Formula, Symmetry, Case, Theory, Remark, Result
monoclinic O₄TaTb, No. 15, "native Tb interstitial, in the growth that favours it most", r2SCAN with HSE06 band edges, further charges may be stable, defect formation energy with EF halfway between the VBM and CBM 2.54 eV
monoclinic K₃NpO₄(OH)₂·2H₂O, No. 14, -, r2SCAN shifted to the HSE06 gap, -, long-wavelength refractive index 1.69; high-frequency dielectric constant 2.84; n(589 nm) 1.71; long-wavelength Δn 0.155; birefringence (λ = 589 nm) 0.170; Abbe number Vd 34